Simulation summary

* Cr2Mn3O24P6Sn (P1): r2SCAN+U modulus of rigidity (G) 46.6 GPa, Young's modulus 126 GPa, Poisson's ratio (μ) 0.35, calculated density 3.68 g/cc, modulus of hydrostatic compression 137 GPa, universal anisotropy index A^U 0.61
* B3Na2O8Sb (P21/c): r2SCAN modulus of rigidity (G) 35.6 GPa, Young's modulus 86.2 GPa, Poisson's ratio (μ) 0.21, calculated density 3.53 g/cc, modulus of hydrostatic compression 41.6 GPa, universal anisotropy index A^U 2.6
* BaCuRh2 (R-3m): r2SCAN modulus of rigidity (G) 32.3 GPa, Young's modulus 85.6 GPa, Poisson's ratio (μ) 0.33, calculated density 7.44 g/cc, modulus of hydrostatic compression 76.7 GPa, universal anisotropy index A^U 6.1
* As3HfZr2 (Immm): r2SCAN modulus of rigidity (G) 68.0 GPa, Young's modulus 173 GPa, Poisson's ratio (μ) 0.27, calculated density 8.05 g/cc, modulus of hydrostatic compression 128 GPa, universal anisotropy index A^U 2.0
* CaIn9Y2 (P4/mmm): r2SCAN modulus of rigidity (G) 27.0 GPa, Young's modulus 69.4 GPa, Poisson's ratio (μ) 0.28, calculated density 6.97 g/cc, modulus of hydrostatic compression 53.6 GPa, universal anisotropy index A^U 0.05
* ZrV2F8 (C2/m): r2SCAN+U modulus of rigidity (G) 27.0 GPa, Young's modulus 71.6 GPa, Poisson's ratio (μ) 0.33, calculated density 3.93 g/cc, modulus of hydrostatic compression 61.6 GPa, universal anisotropy index A^U 4.3
* K6InF12 (R-3): r2SCAN modulus of rigidity (G) 10.4 GPa, Young's modulus 27.8 GPa, Poisson's ratio (μ) 0.34, calculated density 2.65 g/cc, modulus of hydrostatic compression 28.1 GPa, universal anisotropy index A^U 0.29
* Cu6IrO8Br (Fm-3m): r2SCAN modulus of rigidity (G) 64.9 GPa, Young's modulus 173 GPa, Poisson's ratio (μ) 0.34, calculated density 6.96 g/cc, modulus of hydrostatic compression 175 GPa, universal anisotropy index A^U 0.08
* B2BeSe4 (I-4): r2SCAN+rVV10 modulus of rigidity (G) 63 GPa, Young's modulus 151 GPa
* Ga4InTi5 (P4/mmm): r2SCAN modulus of rigidity (G) 71.9 GPa, Young's modulus 180 GPa, Poisson's ratio (μ) 0.25, calculated density 6.51 g/cc, modulus of hydrostatic compression 122 GPa, universal anisotropy index A^U 0.64
* Sm2Cu2In (P4/mbm): r2SCAN modulus of rigidity (G) 27.2 GPa, Young's modulus 72.7 GPa, Poisson's ratio (μ) 0.33, calculated density 8.19 g/cc, modulus of hydrostatic compression 73.1 GPa, universal anisotropy index A^U 0.56
* MgRhSr (Pnma): r2SCAN modulus of rigidity (G) 26.3 GPa, Young's modulus 67.3 GPa, Poisson's ratio (μ) 0.28, calculated density 5.10 g/cc, modulus of hydrostatic compression 51.3 GPa, universal anisotropy index A^U 0.53